Simulation summary

Within r2SCAN meta-GGA, Co₅RhGa₆ [Cmmm] is found to have a field gradient Vzz (Rh) of -1.53 ×10²¹ V/m² and a field gradient's asymmetry (Rh) of 0.16.
NaLi2Rh3S6 [R-3] was studied in PBEsol+DMFT, where its largest lasting moment of a d shell in the paramagnet equals 0.041 μB and its largest instantaneous moment of a d shell equals 1.157 μB.
Within r2SCAN+rVV10, La₄InBiO [Cmcm] is found to have a states at the Fermi level per eV per atom of its element (O 2p) of 0.054.
Nb2MnSi2 [P4/mbm] was studied in MACE-MPA-0 (machine-learned potential) (remark: not the ground state; without LO-TO splitting), where its top optical phonon equals 413 cm⁻¹.